Computed values

compound, space group, theory, energy above the convex hull [meV/atom], cohesive energy E_c [eV per atom], calculated density [g/cm^3], ΔE_f with SOC [eV per atom]
ScTl2CsCl6, #148, r2SCAN+rVV10, 59, 3.72, 4.07, -1.929